{"formula": "O6RhScSr3", "sg": "R-3c, rhombohedral", "xc": "DFT (r2SCAN)", "conventional cell volume (hexagonal axes, 66 atoms) [Å³]": 895.6}
{"formula": "Pd4Se", "sg": "P-42_1c, tetragonal", "xc": "DFT (r2SCAN)", "conventional cell volume [Å³]": 158.7, "number of atoms in the cell": 10}
{"formula": "AgCu3Ni2", "sg": "P4/mmm, tetragonal", "xc": "PET-OMat-S (machine-learned potential)", "conventional cell volume [Å³]": 74.41, "number of atoms in the cell": 6}
{"formula": "Sb4Se3Te3", "sg": "C2/m, monoclinic", "xc": "rev-vdW-DF2", "conventional cell volume [Å³]": 606.3, "number of formula units Z": 2}
{"formula": "CoLaY", "sg": "Immm, orthorhombic", "xc": "DFT-PBEsol", "conventional cell volume [Å³]": 295.3, "number of formula units Z": 4}
{"formula": "PdPt5Ge3", "sg": "Amm2", "xc": "DFT-PBEsol", "conventional cell volume (Z = 2) [Å³]": 271.8}
{"formula": "Hf5B2", "sg": "C2/m", "xc": "DFT (r2SCAN)", "conventional cell volume [Å³]": 474.6, "number of formula units Z": 4}
{"formula": "B2BaOs2", "sg": "I4/mmm, tetragonal", "xc": "DFT-PBE", "conventional cell volume (Z = 2) [Å³]": 185.8}
{"formula": "Al2BCa2Ru2Sr", "sg": "P4/mmm, tetragonal", "xc": "DFT (r2SCAN)", "conventional cell volume [Å³]": 191.0, "number of formula units Z": 1, "volume per atom [Å³]": 23.87}
{"formula": "zincblende copper monobromide", "xc": "rSCAN", "conventional cell volume [Å³]": 182.4, "number of formula units Z": 4, "volume per atom [Å³]": 22.79}
{"formula": "Cl6Ga2Hf", "sg": "P-31m, trigonal", "xc": "r2SCAN+rVV10", "conventional cell volume [Å³]": 260.1, "number of atoms in the cell": 9}
{"formula": "Co6FeGa3", "sg": "P2_1/m, monoclinic", "xc": "DFT (r2SCAN)", "conventional cell volume [Å³]": 231.6, "number of formula units Z": 2}
{"formula": "BaNiS2", "sg": "P4/nmm, tetragonal", "xc": "DFT-PBEsol", "conventional cell volume [Å³]": 165.0, "number of formula units Z": 2}
{"formula": "InNS3Zn3", "sg": "R3m, rhombohedral", "xc": "r2SCAN+rVV10", "conventional cell volume (hexagonal axes, Z = 3) [Å³]": 437.8}
{"formula": "Cu3Se2Tl", "sg": "C2/m, monoclinic", "xc": "hybrid DFT (HSE06)", "conventional cell volume (Z = 4) [Å³]": 487.2, "volume per atom [Å³]": 20.30}
{"formula": "Al3AuLa", "sg": "I4mm, tetragonal", "xc": "DFT (r2SCAN)", "conventional cell volume (10 atoms) [Å³]": 208.4}
{"formula": "Ca3Pt4Zn", "sg": "I4/mmm, tetragonal", "xc": "optPBE-vdW", "conventional cell volume (16 atoms) [Å³]": 312.3, "volume per atom [Å³]": 19.52}
{"formula": "AsBi3KRb3Sr4", "sg": "I4mm, tetragonal", "xc": "Hartree-Fock+SOC", "conventional cell volume (24 atoms) [Å³]": 1222}
{"formula": "CaB6 (calcium boride)", "sg": "Pm-3m, cubic", "xc": "DFT-PBEsol", "conventional cell volume [Å³]": 70.48, "number of formula units Z": 1}
{"formula": "NaBeF3", "sg": "Cc", "xc": "r2SCAN+rVV10", "conventional cell volume (Z = 4) [Å³]": 237.8, "volume per atom [Å³]": 11.89}
{"formula": "Ag2Br2KLi2N", "sg": "R-3m, rhombohedral", "xc": "DFT (r2SCAN)", "conventional cell volume (hexagonal axes, 24 atoms) [Å³]": 484.9, "volume per atom [Å³]": 20.20}
{"formula": "Ge2Li3MgPd2", "sg": "I-42d, tetragonal", "xc": "DFT (r2SCAN)", "conventional cell volume [Å³]": 458.9, "number of atoms in the cell": 32}
{"formula": "Li2RbPSeS3", "sg": "Cm", "xc": "DFT-PBEsol", "conventional cell volume [Å³]": 362.0, "number of formula units Z": 2}
{"formula": "Co3Ni7", "sg": "C2/m, monoclinic", "xc": "DFT-PBEsol", "conventional cell volume (Z = 2) [Å³]": 207.8}
{"formula": "Fe6Ge2N", "sg": "I4/mmm, tetragonal", "xc": "DFT (r2SCAN)", "conventional cell volume (18 atoms) [Å³]": 208.3}
{"formula": "inverse spinel magnesium ferrite", "sg": "Imma, orthorhombic", "xc": "HSEsol", "conventional cell volume [Å³]": 285.3, "number of atoms in the cell": 28}
{"formula": "LaO4Sr", "sg": "Cm, monoclinic", "xc": "SevenNet-l3i5 (machine-learned potential)", "conventional cell volume (12 atoms) [Å³]": 200.8}
{"formula": "NaBO2 (sodium metaborate)", "sg": "P2_1, monoclinic", "xc": "r2SCAN+rVV10", "conventional cell volume (8 atoms) [Å³]": 80.72}
{"formula": "HgFeCl14", "sg": "C2", "xc": "r2SCAN+rVV10", "conventional cell volume [Å³]": 997.8, "number of atoms in the cell": 32, "volume per atom [Å³]": 31.18}
{"formula": "ordered In0.5Al1.5NSb", "sg": "Cm, monoclinic", "xc": "DFT-PBEsol", "conventional cell volume (16 atoms) [Å³]": 318.0}
{"formula": "PaTc2Zr", "sg": "Fm-3m, cubic", "xc": "DFT (r2SCAN)", "conventional cell volume [Å³]": 302.2, "number of formula units Z": 4, "volume per atom [Å³]": 18.89}
{"formula": "GeTa", "sg": "F-43m, cubic", "xc": "PET-MAD-S 1.6 (machine-learned potential)", "conventional cell volume (Z = 4) [Å³]": 196.3, "volume per atom [Å³]": 24.54}